Calculated properties

crystal; symmetry; case; theory; theoretical band gap [eV]; experimental value
AgMg23Cd7InO32; Cm; -; r2SCANh; 2.01; -
Ga4AlN2As3; R3m; (0001) plane strained biaxially by +1%; LDA; 0.00; -
Ti2Ni; -; (101) film, thickness ≈ 14 Å, indexed as {310} in the underlying cubic cell, Zr substituted for the outermost Ti; vdW-DF3-opt2; 0.00; -
HfAuGa; F-43m; -; r2SCAN-L; 0.59; -
Y4Ni3C5; C2/m; -; r²SCAN; 0.00; -
Sr10Au5Bi2Sb3; I4/mmm; -; HSE06; 0.69; -
HfZr3Nb2V2N8; P1; -; SOGGA; 0.00; -
GaP; P-6m2; -; LDA; 0.00; GaP (F-43m): band gap 2.3 eV (p-type)